We ran HSE06 on CrTiS4 (C2/m, no. 12) and found that its calculated band-gap energy is 0.00 eV.

When C0.61Si0.33H0.06 glass (2.788 g/cm3) is calculated with r²SCAN+rVV10 (remark: a learned potential made the glass), the modulus of elasticity is 300.161 GPa, the average distance between bonded atoms is 1.808 angstrom, the formation energy is 0.357 eV atom⁻¹ and the calculated pressure is -1.797 GPa.

When MgI2·2H2O (C2/m) is calculated with HSE06, the calculated band-gap energy is 4.92 eV.

When MnNi2Cu (I-4m2, no. 119) is calculated with r2SCAN, the electric field gradient Vzz at Mn is 0.81 ×10²¹ V/m², the asymmetry parameter of the electric field gradient at Mn is 0.00, the magnitude of CQ(Mn) is 6.48 MHz, the highest Mn NQR frequency is 1.94 MHz, the electric field gradient Vzz at Cu is -0.57 ×10²¹ V/m² and the asymmetry parameter of the electric field gradient at Cu is 0.34.

When a TaB2(0001)/Ti2AlC(0001) stack is calculated with r²SCAN+rVV10, the work of separation is 7.57 J/m^2, the closest atomic contact across the interface is 2.36 angstrom and the contact potential difference is 1.52 eV.

We ran LDA on In (P63/mmc) (remark: doubtful) and found that its average vF is 13.34 10⁵ m/s.

We ran r2SCAN on Sr6AgZn5 (Cmmm, no. 65) and found that its average Bader volume of Sr is 22.0 Å^3, its average Bader volume of Ag is 38.6 Å^3 and its average Bader volume of Zn is 36.3 Å^3.

In experiments on MgO (Fm-3m), the longitudinal speed of sound is 9.32 km/s (293 K), the transverse speed of sound is 6.039 km/s (rock salt, 293 K, Hill average of single-crystal constants, resonance) and the Debye temperature is 936 K (periclase, from elastic constants, from room-temperature mean sound velocity). When rock-salt magnesium monoxide is calculated with PET-OMAD-S (machine-learned potential), the isotropic aggregate VP is 9.657 km/s, the transverse wave speed cT in a polycrystalline solid is 5.963 km/s and the elastic-constant Debye temperature TD is 928.4 K.

We ran r2SCAN on PbSe2O5 (lead diselenite) (P21/c, no. 14) and found that its calculated smallest direct gap is 3.73 eV and its calculated band gap with SOC is 3.56 eV.

We ran r²SCAN+SOC on p-type conduction in RbSb2Se4 (P-1, no. 2) (remark: The undoped crystal's own electrons and holes change the coefficient by 10 μV/K or more up to 10¹⁸ per cm³ at 900 K, and the second set's often at heavier doping and lower temperature too. Those values hang on the gap, and on giving electrons and holes the same relaxation time. r2SCAN usually makes a gap too narrow. HSE06 gives these bands a gap of 1.56 eV) and found that its Seebeck coefficient α for a doping density of 1e+18/cm³ at 600 K is 618 uV/K, its Seebeck coefficient α for a doping density of 1e+19/cm³ at 600 K is 420 uV/K, its Seebeck coefficient α for a doping density of 1e+20/cm³ at 600 K is 226 uV/K and its Seebeck coefficient α for a doping density of 1e+21/cm³ at 600 K is 70 uV/K.

We ran r²SCAN+rVV10 on Ta0.73Si0.27O2.365 glass (remark: a learned potential made the glass) and found that its dens. is 5.88 g/cc.

We ran r2SCAN on BaCuScS3 (Cmcm, no. 63) and found that its vib. free energy (50 K) is 34 meV/atom, its vib. free energy (100 K) is 31 meV/atom, its vib. free energy (200 K) is 13 meV/atom, its vib. free energy (298 K) is -15 meV/atom, its vib. free energy (600 K) is -143 meV/atom and its vib. free energy (1000 K) is -372 meV/atom.